Computed values

Q: What does DFT-r2SCAN give for Na2SrHgSb2 (space group Pmc21)?
A: The volume is 29.5 Å³/atom.

Q: What does DFT-r2SCAN give for Fe4Co3Ge (space group Im-3m)?
A: The net magnetic moment is 2.12 μB/atom.

Task: estimate the r2SCAN, static, by perturbation theory result for hexagonal lithium cadmium borate.
Answer: powder-averaged static d 2.25 pm/V and largest static d for like polarisations 3.26 pm/V

Task: estimate the r2SCAN+rVV10 result for orthorhombic PtGeSe (space group Pmn2_1).
Answer: density 10.11 g/cm³, energy above competing phases 43 meV/atom, cohesive energy 4.88 eV/atom and states at Fermi level 0.05 per eV per atom
Experimentally, PtGeSe (orthorhombic, Pca21) has a density of 10.52 g/cm³ (X-ray density).